Simulation summary

Li₂Co₃ (No. 129) by r²SCAN (remark: the magnetic order is undecided) → magnetic moment 1.1 μ_B/atom
Heusler SmAu₂In by r²SCAN (remark: 4f moments left out) → magnetic moment 0.0 μ_B/atom